First-principles data

| formula | space group | functional | result |
|---|---|---|---|
| TaNbRu | Fmm2 | MACE-MPA-0 (machine-learned potential) | unit cell volume (Z = 4) 199.8 Å³ |
| Cd3Ga | R-3m | LAK | cell volume V (hexagonal axes, 12 atoms) 279.8 Å³ |
| Ag5NiCl12 | P-1 | r2SCAN+U | volume of the unit cell 437.9 Å³; number of formula units Z 1 |
| MgS (magnesium sulfide) | P63mc | r2SCANh | volume of the unit cell (Z = 4) 181.1 Å³ |
| CrSeI | P21/m | rVV10 | volume of the conventional unit cell (Z = 2) 162.9 Å³; volume per atom 27.15 Å³ |
| Sc2ZnAl3 | Pmm2 | r2SCAN meta-GGA | conventional cell volume (6 atoms) 107.7 Å³ |
| ScSbO4 | Cmmm | MACE-MPA-0 (machine-learned potential) | unit cell volume 147.5 Å³; number of formula units Z 2 |
| In3SeF7 | P3m1 | r2SCAN+D3(BJ) | volume of the conventional unit cell 230.8 Å³; number of formula units Z 1; volume per atom 20.98 Å³ |
| HfZrN2 | Cm | DFT (PBE) | unit cell volume 380.8 Å³; number of formula units Z 8 |
| Mo2Ru3Ag2Rh | Amm2 | r2SCAN+SOC | cell volume (16 atoms) 236.4 Å³ |
| C3Br6 | P-1 | rVV10 | unit cell volume (Z = 2) 448.3 Å³; volume per atom 24.91 Å³ |
| TaVGe2 | Pbam | r2SCAN meta-GGA | cell volume (48 atoms) 732.0 Å³; volume per atom 15.25 Å³ |